GFN1-xTB (tight binding) gives SnSi$_{2}$ (Pmna, no. 53) (+3% uniaxial strain along [010]) a mean atomic volume of 25.0 A^3/atom.
DFT (r2SCAN) gives dolomite-type SrSn(BO$_{3}$)$_{2}$ a stiffness coefficient c$_{11}$ of 256 GPa, a stiffness coefficient c$_{12}$ of 86.8 GPa, a stiffness coefficient c$_{13}$ of 80.3 GPa, a stiffness coefficient c$_{33}$ of 125 GPa, a stiffness coefficient c$_{44}$ of 42.5 GPa and a stiffness coefficient c$_{14}$ of 17.7 GPa.
DFT (r2SCAN) predicts that SrAlCmO$_{4}$ (I4mm, no. 107) has an Al NQCC (absolute value) of 5.11 MHz and a maximum aluminum nuclear quadrupole resonance (NQR) frequency of 1.53 MHz.
DFT (r2SCAN) predicts that CaAl$_{2}$B$_{28}$ (P1, no. 1) has a shear modulus of 198 GPa, an elastic modulus (E) of 442 GPa, a Poisson's ratio ν of 0.12, a mass density of 2.67 g/cc, a bulk modulus of 192 GPa and a universal elastic anisotropy index of 0.14.
DFT (r2SCAN) gives Hf$_{2}$RuB$_{2}$ (P4/mbm, no. 127) (remark: metallic, and in good metals electrons carry most of the heat) a Pugh ratio (K/G) of 1.35, a longitudinal wave velocity of 6.06 km s⁻¹, a transverse wave speed c$_{T}$ of 3.70 km s⁻¹, an average acoustic velocity of 4.09 km s⁻¹, a Θ$_{D}$ of 521 K and a minimum phonon thermal conductivity of 1.4 W/m·K.
DFT (r2SCAN) gives rhombohedral KIO3 (R3m) a m$_{h}$* (ab plane) of 0.90 mₑ and a hole effective mass along the c axis of 0.65 mₑ.
DFT (r2SCAN) predicts that Li$_{3}$Ra$_{2}$TaN$_{4}$ (C2/c, no. 15) has a distance between the nearest tantalum and nitrogen atoms of 1.96 Å, a distance between the nearest lithium and nitrogen atoms of 2.00 Å and a distance between the nearest radium and nitrogen atoms of 2.88 Å.
DFT (r2SCAN) predicts that CaY2SnO6 (R3) has a Kurtz–Perry effective second-harmonic generation coefficient d$_{KP}$ of 0.76 pm/V, a max. d$_{SHG}$ (all polarizations parallel) of 1.13 pm/V and a nonlinear optical Miller delta δ$_{M}$ of 0.036 pm/V.
DFT (r2SCAN) gives SrIr$_{2}$O$_{4}$ (Pnma, no. 62) a mass density of 10.82 g/cc, a decomposition energy (negative if stable) of 143 meV/atom and a cohesive energy per atom of 5.29 eV atom⁻¹.
hybrid DFT (HSE06) predicts that SrCe(AsO$_{4}$)$_{2}$ (I-4, no. 82) has a calculated smallest direct gap of 2.88 eV, a calculated E$_{g}$^SOC of 2.72 eV and a calculated lowest direct bandgap including spin-orbit interaction of 2.75 eV.
SevenNet-0+D3(BJ) (machine-learned potential) predicts that GaSeBr (P2$_{1}$/m, no. 11) (remark: doubtful: it relaxed to a cell whose proportions differ from the given one's by over 8%) has a lowest Γ-point phonon frequency excluding acoustic modes (imaginary reported as negative) of 48.41 cm⁻¹.
r2SCAN+U gives Cr$_{2}$(PO$_{4}$)I (P2$_{1}$/c, no. 14) (at 600 K) a 100 × F$_{cubic}$/F$_{harmonic}$ at classical thermal displacements of 21, a percentage contribution of four-phonon processes to the scattering of heat-carrying phonons of 24 and a percentage contribution of tunneling to thermal conductivity of 36.
DFT-PBEsol predicts that HfNbC (Pmn2$_{1}$, no. 31) has a lowest Γ-point phonon frequency excluding acoustic modes (imaginary reported as negative) of 28.28 cm⁻¹, an EPC constant λ of 0.349 and an average distance an electron travels between collisions at 300 K of 6.275 nm.
r2SCAN+rVV10 shifted to the HSE06 gap gives BaAl$_{2}$Te$_{4}$ (P4/nbm, no. 125) a calculated onset–gap separation (E$_{onset}$ − E$_{gap}$) of 0.94 eV, a direct-transition absorption onset at α = 10 × 10⁴ cm⁻¹ of 3.43 eV, an α$_{direct}$ at λ = 589 nm of 0.00 per μm and a maximum theoretical PV efficiency for a 0.5-micrometer-thick absorber (direct absorption only) of 3.2 %.
MACE-MPA-0+D3(BJ) (machine-learned potential) predicts that Ba3Sr3S2Se4 (Cm) has a Hill shear modulus of 27.47 GPa, an E$_{Hill}$ of 68.03 GPa, a highest Γ-point phonon frequency of the simulation cell of 227.8 cm⁻¹, a formation energy referenced to the P-3m1 phases of Ba$_{3}$SSe$_{2}$ and Sr$_{3}$SSe$_{2}$ of 22.55 meV/atom, a ν$_{H}$ of 0.238 and a longitudinal wave velocity of the polycrystalline aggregate of 4.190 km s⁻¹.
hybrid DFT (HSE06) gives a native O interstitial in alpha-PbO2-type germanium oxide (remark: further charges may be stable) a charge-state transition level (0/+1) referenced to the VBM of 1.37 eV and a charge-state transition level (0/+1) under the CBM of 2.61 eV.